Q: What does r2SCAN give for Ti<sub>10</sub>ON in No. 2?
A: The longest distance from Ti to its first shell of neighbours is 2.089 Å.